Calculated properties

crystal  space group  functional  volume [Å³ per atom]
In<sub>3</sub>NAs<sub>2</sub>  I-4m2, no. 119  GGA-PBEsol  23
glaserite-type Rb<sub>3</sub>LuV<sub>2</sub>O<sub>8</sub>  -  r2SCAN+rVV10  17